{"compound": "orthorhombic Sr2Fe(CN)2", "space_group": "Ibam, no. 72", "method": "r2SCAN", "mean atomic volume [A^3/atom]": 14.3}
{"compound": "cubic Cs3BiO3", "space_group": "P213, no. 198", "method": "r2SCAN", "powder d_eff [pm/V]": 0.16, "largest nonlinear optical coefficient d with fundamental and second harmonic polarised in the same direction [pm/V]": 0.22, "real part of the refractive index": 1.84, "Miller's delta [pm/V]": 0.012}
{"compound": "glassy Hf–Cu (60 at.% Hf and 40 at.% Cu)", "method": "r2SCAN", "remark": "a learned potential made the glass", "density d [g/cm³]": 12.3}
{"compound": "orthorhombic CaTa2O4", "space_group": "Pbcm, no. 57", "method": "HSE06", "calculated bandgap [eV]": 2.23}
{"compound": "Ce2SiO4Te", "space_group": "Pbcm", "method": "r²SCAN+U", "square root of the per-axis mean-square displacement (MSD) of Ce at 0 K [Å]": 0.035, "square root of the per-axis mean-square displacement (MSD) of Si at 0 K [Å]": 0.041, "square root of the per-axis mean-square displacement (MSD) of O at 0 K [Å]": 0.056, "square root of the per-axis mean-square displacement (MSD) of Te at 0 K [Å]": 0.038}
{"compound": "tetragonal BaNb2O6", "space_group": "P4/m, no. 83", "method": "r2SCAN", "effective mass of holes in the a–b plane [m_0]": 22, "hole mass parallel to the c-axis [m_0]": 1.2}
{"compound": "monoclinic LaGaSe2", "space_group": "P21, no. 4", "system": "+3% biaxial strain parallel to (001)", "method": "MACE-MPA-0 (machine-learned potential)", "remark": "without LO-TO splitting", "highest-frequency Γ mode without LO–TO splitting [cm-1]": 179}
{"compound": "orthorhombic CdZnO2", "space_group": "Pna21, no. 33", "system": "cadmium interstitial (Cd_i)", "method": "HSE06", "remark": "further charges may be stable", "transition level ε(+2/+1) measured from the VBM [eV]": 1.53, "transition level ε(+2/+1) measured down from the CBM [eV]": 0.07, "transition level ε(+1/0) measured from the VBM [eV]": 1.58, "transition level ε(+1/0) measured down from the CBM [eV]": 0.02}
{"compound": "Nb3Ge2", "space_group": "P4/mbm", "method": "G₀W₀@r²SCAN", "excited-electron lifetime at 2 eV from one-shot GW [fs]": 6.7, "inelastic mean free path (IMFP) of 2 eV electrons from G₀W₀ [nm]": 1.9, "inelastic mean free path (IMFP) of 5 eV electrons from G₀W₀ [nm]": 0.6, "G0W0 hole lifetime at 2 eV [fs]": 8.5, "hole IMFP at 2 eV (G0W0) [nm]": 1.97}
{"compound": "orthorhombic Y3MgRu", "space_group": "Fmmm, no. 69", "method": "r2SCAN", "abs(C_Q) for Ru [MHz]": 123, "maximum ruthenium nuclear quadrupole resonance (NQR) frequency [MHz]": 33.6}
{"compound": "hexagonal Y2Co3Si", "space_group": "P63/mmc, no. 194", "method": "r²SCAN+SOC", "local orbital moment on Co for spin quantisation along the c axis [μ_B]": 0.070, "m_orb(Co) for M ∥ a [μ_B]": 0.073}
{"compound": "A15 Cr3Rh", "system": "beryllium dopant on a chromium site (BeCr), 1/24 substitution", "method": "MACE-MPA-0 (machine-learned potential)", "remark": "doubtful: the cells may differ in a second way, such as a distortion that only some of them made, so their differences needn't come from the stated change", "substitutional energy [eV]": -0.30}